Computed values

According to rev-vdW-DF2, Ge4Se3Te in Pm, No. 6 has a volume of the unit cell of 197.6 Å³ and a number of formula units Z of 1.